Simulation summary

MnPS3 (P-31m, No. 162)
functional: r2SCAN+rVV10
valence-band separation Ev1 − Ev2 within the VBM spin channel: 0.00 eV